DFT results

Zr$_{11}$Co$_{4}$Cu$_{9}$ [Cmmm] by r²SCAN → average volume of zirconium atoms by Bader partitioning 15.1 Å^3, average volume of cobalt atoms by Bader partitioning 16.3 Å^3, average volume of copper atoms by Bader partitioning 18.2 Å^3
CuAu$_{3}$Al [C2/m] by r²SCAN → average volume of copper atoms by Bader partitioning 11.4 Å^3, average volume of gold atoms by Bader partitioning 20.7 Å^3, average volume of aluminum atoms by Bader partitioning 6.9 Å^3
C$_{7}$H$_{3}$FIN [P$\bar{1}$] by r²SCAN+rVV10 → average volume of carbon atoms by Bader partitioning 10.3 Å^3, average volume of hydrogen atoms by Bader partitioning 6.7 Å^3, average volume of nitrogen atoms by Bader partitioning 21.7 Å^3, average volume of iodine atoms by Bader partitioning 46.6 Å^3, average volume of fluorine atoms by Bader partitioning 16.7 Å^3
RbLaSnS$_{4}$ [P2$_{1}$/m] by r²SCAN+rVV10 → average volume of rubidium atoms by Bader partitioning 28.7 Å^3, average volume of lanthanum atoms by Bader partitioning 21.5 Å^3, average volume of tin atoms by Bader partitioning 17.3 Å^3, average volume of sulfur atoms by Bader partitioning 33.7 Å^3